DFT results

* BiMgInCl6 (space group No. 163): r²SCAN+rVV10 density of states effective mass for electrons 1.1 m_e, effective conduction band density of states (300 K) 2.7e+19 cm^-3, energy distance from the lowest conduction band to the next 0.09 eV, effective hole mass 1.1 m_e, m_dh* 1.7 m_e, effective valence band density of states (300 K) 5.7e+19 cm^-3
* Ac2O3 (space group No. 164): r²SCAN electron Fröhlich coupling constant 1.76, electron polaron binding energy 103 meV, polaron-renormalized electron effective mass 0.46 m_e, mean longitudinal optical phonon energy 57 meV